First-principles data

Formula, Space group, System, Theory, a-axis lattice thermal conductivity [W/m·K], κph ∥ b [W/m·K], Phonon thermal conductivity parallel to c [W/m·K]
Tb3ONSe2, C2/m, at 300 K, r2SCAN, 3.5, 6.6, 3.1
NiAs2O6, "P-31m, trigonal", at 300 kelvin, r²SCAN+U, 26, 26, 15